According to r2SCAN+rVV10 with HSE06 band edges, F-43m TmNiSb(110) on P6_3/mmc MoTe2(0001) (remark: 4f levels left out) has a valence band discontinuity ΔEv (positive if higher in TmNiSb) of 0.761 eV and a conduction band discontinuity ΔEc (positive if higher in TmNiSb) of -0.0646 eV.
According to r2SCAN+rVV10 with HSE06 band edges, I4/mmm Ca2ZnN2(001) on I4/mmm Ba2ZrO4(001) has a valence band discontinuity ΔEv (positive if higher in Ca2ZnN2) of 2.11 eV and a conduction band discontinuity ΔEc (positive if higher in Ca2ZnN2) of -0.902 eV.
At the r2SCAN+rVV10 with HSE06 band edges level, P-4m2 Si3Ge(110) [diamond structure (100)] on R-3c Ba3W2O9(11-23) shows a valence band discontinuity ΔEv (positive if higher in Si3Ge) of 3.98 eV and a conduction band discontinuity ΔEc (positive if higher in Si3Ge) of -0.115 eV.
At the r2SCAN+rVV10 with HSE06 band edges level, Pbam PbZrO3(001) on C2/m Sb2AsS2(20-1) shows a valence band discontinuity ΔEv (positive if higher in PbZrO3) of -2.04 eV and a conduction band discontinuity ΔEc (positive if higher in PbZrO3) of 0.89 eV.
According to r2SCAN+rVV10 with HSE06 band edges, Pmc2_1 AlInN2(010) [wurtzite (10-10)] on Fm-3m BaSe(100) has a valence band discontinuity ΔEv (positive if higher in AlInN2) of -0.44 eV and a conduction band discontinuity ΔEc (positive if higher in AlInN2) of -0.59 eV.
According to r2SCAN+rVV10 with HSE06 band edges, Pnma Sr2Si(001) on Fm-3m KH(100) has a valence band discontinuity ΔEv (positive if higher in Sr2Si) of 3.57 eV and a conduction band discontinuity ΔEc (positive if higher in Sr2Si) of -0.147 eV.
At the r2SCAN+rVV10 with HSE06 band edges level, Fm-3m Na2S(110) on Fm-3m Na2Se(110), lattice match 3 shows a valence band discontinuity ΔEv (positive if higher in Na2S) of -0.527 eV and a conduction band discontinuity ΔEc (positive if higher in Na2S) of 0.112 eV.
According to r2SCAN+rVV10 with HSE06 band edges, R-3m BaGeF6(01-12) on R-3c RhF3(10-14) has a valence band discontinuity ΔEv (positive if higher in BaGeF6) of -2.95 eV and a conduction band discontinuity ΔEc (positive if higher in BaGeF6) of 2.40 eV.
At the r2SCAN+rVV10 with HSE06 band edges level, Pbam Ca2SnO4(101) on Fd-3m Si(110), lattice match 2 shows a valence band discontinuity ΔEv (positive if higher in Ca2SnO4) of -2.80 eV and a conduction band discontinuity ΔEc (positive if higher in Ca2SnO4) of 0.562 eV.
According to r2SCAN+rVV10 with HSE06 band edges, R-3m Sr3V2O8(0001) on P6_3mc BeO(0001)A has a valence band discontinuity ΔEv (positive if higher in Sr3V2O8) of -0.94 eV and a conduction band discontinuity ΔEc (positive if higher in Sr3V2O8) of -5.30 eV.
According to r2SCAN+rVV10 with HSE06 band edges, R-3m Th3N4(01-15) on P6_3mc CdBr2(0001) has a valence band discontinuity ΔEv (positive if higher in Th3N4) of 3.68 eV and a conduction band discontinuity ΔEc (positive if higher in Th3N4) of 2.02 eV.
At the r2SCAN+rVV10 with HSE06 band edges level, I-42d CuInS2(103) on I-42d CuAlS2(103) (remark: not checked against measurements) shows a valence band discontinuity ΔEv (positive if higher in CuInS2) of 0.36 eV and a conduction band discontinuity ΔEc (positive if higher in CuInS2) of -1.59 eV.
According to r2SCAN+rVV10 with dielectric-dependent hybrid r2SCAN band edges, I-42d CdSnAs2(100) on I-42d MgGeAs2(001) (remark: not checked against measurements) has a valence band discontinuity ΔEv (positive if higher in CdSnAs2) of 0.30 eV and a conduction band discontinuity ΔEc (positive if higher in CdSnAs2) of -1.19 eV.
At the r2SCAN+rVV10 with HSE06 band edges level, Cmc2_1 Si2N2O(110) on P6_3/mmc InSe(0001) shows a valence band discontinuity ΔEv (positive if higher in Si2N2O) of -0.810 eV and a conduction band discontinuity ΔEc (positive if higher in Si2N2O) of 4.72 eV.
According to r2SCAN+rVV10 with HSE06 band edges, Pm-3m RbHgF3(110) on I-42d CuAlS2(110) has a valence band discontinuity ΔEv (positive if higher in RbHgF3) of -1.28 eV and a conduction band discontinuity ΔEc (positive if higher in RbHgF3) of -2.19 eV.
At the r2SCAN+rVV10 with HSE06 band edges level, P-4m2 AlGaAs2(001) [zincblende (100)] on I-42d CdSnP2(100), lattice match 4 (remark: not checked against measurements) shows a valence band discontinuity ΔEv (positive if higher in AlGaAs2) of 0.11 eV and a conduction band discontinuity ΔEc (positive if higher in AlGaAs2) of 0.66 eV.
According to r2SCAN+rVV10 with HSE06 band edges, P63/mmc TlInS2(0001) on Fd-3m Si(100), fit 2 has a valence band discontinuity ΔEv (positive if higher in TlInS2) of -0.0993 eV and a conduction band discontinuity ΔEc (positive if higher in TlInS2) of -0.432 eV.
According to r2SCAN+rVV10 with HSE06 band edges, I-42d SiO2(100) on Fd-3m Gd2Ti2O7(110) (remark: 4f levels left out) has a valence band discontinuity ΔEv (positive if higher in SiO2) of -2.89 eV and a conduction band discontinuity ΔEc (positive if higher in SiO2) of 0.445 eV.
According to r2SCAN+rVV10 with dielectric-dependent hybrid r2SCAN band edges, I-42d CuInSe2(110) on I-42d CuAlTe2(110), lattice match 3 (remark: this method missed its lab check) has a valence band discontinuity ΔEv (positive if higher in CuInSe2) of -0.11 eV and a conduction band discontinuity ΔEc (positive if higher in CuInSe2) of -1.57 eV.
At the r2SCAN+rVV10 with HSE06 band edges level, R3m BaTiO3(11-20) on I4_1/a BaMoO4(001) shows a valence band discontinuity ΔEv (positive if higher in BaTiO3) of 1.01 eV and a conduction band discontinuity ΔEc (positive if higher in BaTiO3) of -0.84 eV.
At the r2SCAN+rVV10 with HSE06 band edges level, Fm-3m CaF2(110) on P6_3mc GaN(11-20), lattice match 3 shows a valence band discontinuity ΔEv (positive if higher in CaF2) of -4.27 eV and a conduction band discontinuity ΔEc (positive if higher in CaF2) of 2.02 eV.
At the r2SCAN+rVV10 with HSE06 band edges level, Pm-3m SrTiO3(100) on Ima2 Ba2In2O5(100) shows a valence band discontinuity ΔEv (positive if higher in SrTiO3) of -1.08 eV and a conduction band discontinuity ΔEc (positive if higher in SrTiO3) of 0.0770 eV.
According to r2SCAN+rVV10 with HSE06 band edges, P3121 Se(10-10) on F-43m LiZnN(110) has a valence band discontinuity ΔEv (positive if higher in Se) of -0.67 eV and a conduction band discontinuity ΔEc (positive if higher in Se) of -1.00 eV.
According to r2SCAN+rVV10 with HSE06 band edges, F-43m SiGe(110) on F-43m AlAs(110) (remark: not checked against measurements) has a valence band discontinuity ΔEv (positive if higher in SiGe) of 0.95 eV and a conduction band discontinuity ΔEc (positive if higher in SiGe) of -0.02 eV.
At the r2SCAN+rVV10 with HSE06 band edges level, P6_3mc AlN(10-10) on I4_1/amd YPO4(110) shows a valence band discontinuity ΔEv (positive if higher in AlN) of 1.86 eV and a conduction band discontinuity ΔEc (positive if higher in AlN) of -0.362 eV.
According to r2SCAN+rVV10 with HSE06 band edges, F-43m AlSb(110) on P6_3/mmc LiO(11-20) has a valence band discontinuity ΔEv (positive if higher in AlSb) of 2.85 eV and a conduction band discontinuity ΔEc (positive if higher in AlSb) of 0.0471 eV.
At the r2SCAN+rVV10 with HSE06 band edges level, P6_3/mmc InGaO3(0001) on P-3m1 Ba5Nb4O15(0001) shows a valence band discontinuity ΔEv (positive if higher in InGaO3) of -0.771 eV and a conduction band discontinuity ΔEc (positive if higher in InGaO3) of -1.57 eV.
According to r2SCAN+rVV10 with HSE06 band edges, Fm-3m K2S(111) on F-43m InSb(110) has a valence band discontinuity ΔEv (positive if higher in K2S) of -0.37 eV and a conduction band discontinuity ΔEc (positive if higher in K2S) of 2.90 eV.
According to r2SCAN+rVV10 with HSE06 band edges, Fm-3m NaCl(100) on Fm-3m MgSe(100) has a valence band discontinuity ΔEv (positive if higher in NaCl) of -3.59 eV and a conduction band discontinuity ΔEc (positive if higher in NaCl) of 0.56 eV.
At the r2SCAN+rVV10 with HSE06 band edges level, R-3m KLuS2(10-14) on P4mm BaTiO3(210) shows a valence band discontinuity ΔEv (positive if higher in KLuS2) of 1.26 eV and a conduction band discontinuity ΔEc (positive if higher in KLuS2) of 1.26 eV.
At the r2SCAN+rVV10 with HSE06 band edges level, Fm-3m CaF2(111) on P-3m1 BaMg2Bi2(0001) shows a valence band discontinuity ΔEv (positive if higher in CaF2) of -7.67 eV and a conduction band discontinuity ΔEc (positive if higher in CaF2) of 1.26 eV.
At the HSE06 level, I-42d CuGaS2(110) on F-43m CuCl(110) (remark: this method missed its lab check) shows a valence band discontinuity ΔEv (positive if higher in CuGaS2) of -0.17 eV and a conduction band discontinuity ΔEc (positive if higher in CuGaS2) of -0.33 eV.